Calculated properties

Within r²SCAN+rVV10, Na2CrSbTe4 (P2/m) is found to have a magnitude of the Cr spin magnetic moment with spin-orbit coupling of 3.26 Bohr magnetons and a spin contribution to the total magnetic moment with SOC of 3.02 μB per formula unit.

Within hybrid DFT (HSE06), ordered Hg0.4Zn0.6S (R3m, #160) is found to have a calculated band-gap energy of 1.56 eV.

Within DFT (r2SCAN), Al2SiS (I-42d) is found to have a 1D u_rms(Al) at 0 K of 0.055 angstrom, a 1D u_rms(Si) at 0 K of 0.052 angstrom and a 1D u_rms(S) at 0 K of 0.051 angstrom.

Ba3Fe2TeO9 (P63mc, #186) was studied in r²SCAN+U, where its second-order elastic constant C11 equals 211 GPa, its second-order elastic constant C12 equals 90.6 GPa, its second-order elastic constant C13 equals 61.6 GPa, its second-order elastic constant C33 equals 250 GPa and its second-order elastic constant C44 equals 44.4 GPa.

Within r²SCAN+rVV10, melt-quenched amorphous Zr0.5Ti0.4Ba0.1O1.9 (remark: a learned potential made the glass; this method failed its lab check; its conductivities tend to be low) is found to have a 600 K thermal conductivity by the Allen-Feldman (AF) method of 1.10 W m⁻¹ K⁻¹.

Ca4GaBi (C2/c, #15) was studied in DFT (r2SCAN), where its nearest-neighbour Ca–Ga distance equals 3.07 angstrom and its nearest-neighbour Ca–Bi distance equals 3.30 angstrom.

Within r²SCAN+rVV10, NaLiTl2Cl4 (Imma, #74) is found to have a principal EFG component Vzz at the Na site of -0.59 ×10²¹ V/m², an asymmetry parameter of the electric field gradient at Na of 0.18, a magnitude of the Na quadrupole coupling constant of 1.48 MHz, a highest Na NQR frequency of 0.746 MHz, a principal EFG component Vzz at the Li site of -0.049 ×10²¹ V/m² and an asymmetry parameter of the electric field gradient at Li of 0.39.

K3MnGa2O6(OH)4 (P1) was studied in DFT (r2SCAN), where its bulk modulus equals 25 GPa.

SrCu2O4 (I41/a) was studied in hybrid DFT (HSE06), where its calculated band-gap energy equals 2.31 eV.

Within hybrid DFT (HSE06), a Rb2CuBr2Cl2(001) slab (Cmce, #64) (terminated by Cl over Rb2CuBr2, from the bulk band edges) is found to have a surface IP of 7.35 eV.

Within r²SCAN+U, NiV3O8 (P1, #1) is found to have a second-order elastic constant C45 of 0.6 GPa, a second-order elastic constant C46 of 0.0 GPa and a second-order elastic constant C56 of -2.6 GPa.

Rb3AcU2O9 (P-3m1, #164) was studied in r²SCAN shifted to the HSE06 gap+SOC, where its long-wavelength refractive index equals 1.97, its optical dielectric constant equals 3.87, its refractive index at 589 nm equals 2.02, its Δn(λ → ∞) equals 0.002, its refractive-index anisotropy at 589 nm equals 0.002 and its Abbe's number equals 24.

Within hybrid DFT (HSE06), a 2D sheet of cobalt(II) selenide (remark: doubtful: it includes the strain energy of another functional's geometry) is found to have an E_form of 0.18 eV atom⁻¹.

Rb2TlTaSe4 (I-42m) was studied in r²SCAN+rVV10, where its hole effective mass mh* in the (001) plane equals 4.9 m0 and its hole effective mass along c equals 0.49 m0.

Li2InGa4 (C2/m, #12) was studied in PET-MAD-S 1.6 (machine-learned potential) (remark: doubtful: it relaxed to a cell whose proportions differ from the given one's by over 8%), where its E_form equals -0.10 eV atom⁻¹.

Within DFT (r2SCAN), Hf6NbIr5 (Cmmm) is found to have a calculated band gap in the presence of spin-orbit coupling of 0.00 eV.

MgGaF6 (Fm-3m, #225) was studied in DFT (r2SCAN), where its Ga 4s orbital occupancy per atom equals 0.3, its centroid of the occupied Ga 4s PDOS (EF = 0) equals -5.11 eV, its Ga 4p orbital occupancy per atom equals 0.5, its centroid of the occupied Ga 4p PDOS (EF = 0) equals -2.87 eV, its F 2p orbital occupancy per atom equals 5.6 and its centroid of the occupied F 2p PDOS (EF = 0) equals -1.47 eV.

A film, in (10-10) orientation, of Be2Re (about 11 Å thick, with Hf for the outermost Be) was studied in DFT-PBEsol, where its work function φ equals 3.81 eV.

Within hybrid DFT (HSE06), SrZnB2O5 (C2, #5) is found to have a calculated direct band gap of 6.06 eV and a calculated band gap in the presence of spin-orbit coupling of 5.53 eV.

Within rVV10, C16H4F6P2Se2 (P-1, #2) is found to have an electron effective mass m* of 3.63 m0.

SrO (P63/mmc) was studied in GLLB-SC, where its calculated direct band gap equals 6.410 eV. Experimentally, SrO (NaCl type, Fm-3m) has a smallest direct gap of 5.79 eV (single crystal, 2 K, direct gap at X point).

Hg3Se2Cl2 (I213, #199) was studied in r²SCAN+rVV10, where its bulk modulus equals 28 GPa.

Within DFT (r2SCAN), Nb5Ge3 (I4/mcm, #140) is found to have a bulk modulus of 190 GPa.

Within hybrid DFT (HSE06), Rb4NiAs2 (R-3m, #166) is found to have a calculated direct band gap of 1.81 eV.

HfFeIrGa (F-43m, #216) (at 300 K) was studied in DFT (r2SCAN), where its phonon thermal conductivity (κph) equals 12 W m⁻¹ K⁻¹, its lattice thermal conductivity κ_pure of isotopically pure material equals 12 W m⁻¹ K⁻¹, its lattice thermal conductivity κL for 100 nm grains equals 7.8 W m⁻¹ K⁻¹, its thermal diffusivity of the lattice equals 4.3 mm²/s, its constant-volume heat capacity equals 2.67 MJ/(m³ K) and its heat-capacity-weighted anharmonic phonon linewidth as a percentage of frequency equals 0.49.

The 193Ir Mössbauer parameters of Sr8Ir2In (C2/m, #12) was studied in DFT (r2SCAN), where its isomeric shift of iridium referred to Ir metal equals 2.06 mm/s.

Within r²SCAN+SOC, electrons in TaSb2 (C2/m) (remark: The undoped crystal's own electrons and holes change the coefficient by 10 μV/K or more up to 10²⁰ per cm³ at 300 K, up to 10²⁰ at 600 K and up to 10²¹ at 900 K, and the second set's often at heavier doping and lower temperature too. Those values hang on the overlap, and on giving electrons and holes the same relaxation time. HSE06 gives these bands no gap) is found to have a S (900 K, doping 1e+18 cm⁻³) of -26 μV K⁻¹, a S (900 K, doping 1e+19 cm⁻³) of -27 μV K⁻¹, a S (900 K, doping 1e+20 cm⁻³) of -34 μV K⁻¹ and a S (900 K, doping 1e+21 cm⁻³) of -55 μV K⁻¹.

Pt6As (P4/mmm, #123) was studied in DFT (r2SCAN), where its theoretical density equals 18.48 g/cm³, its decomposition energy ΔEd (compound minus competing phases) equals 49 meV/atom, its cohesive energy equals 5.34 eV atom⁻¹ and its electronic density of states at the Fermi level N(EF) equals 0.63 per eV per atom.

Within r²SCAN+rVV10, C20H23N3O7 (P1, #1) is found to have a ΔE_hull of 160 meV/atom, a cohesive energy of 4.92 eV atom⁻¹ and a theoretical density of 1.50 g/cm³.

C18H20N2NiO4 (P-1, #2) was studied in r²SCAN+rVV10, where its B/G ratio equals 2.61, its speed of sound (longitudinal) equals 3.45 km s⁻¹, its transverse sound velocity equals 1.74 km s⁻¹, its mean sound speed equals 1.95 km s⁻¹, its Debye temperature equals 283 K and its κ_min equals 0.92 W m⁻¹ K⁻¹.

VSb3Se8 (R-3m) was studied in r²SCAN+rVV10, where its volume equals 25.7 Å3/atom.

Within DFT (r2SCAN), ThMgCu2Si2 (P-3m1) is found to have a nearest-neighbour Cu–Si distance of 2.40 angstrom, a nearest-neighbour Mg–Cu distance of 2.73 angstrom and a nearest-neighbour Th–Si distance of 3.05 angstrom.